Simulation summary

iron silicide (Fe2Si3) in P-3m1, single antimony impurity atom / DFT (r2SCAN) / ΔH_sol(Sb) 1.85 eV / antimony solution energy E_sol at saturation 1.85 eV / Sb-induced volume change per dopant atom 9.1 Å3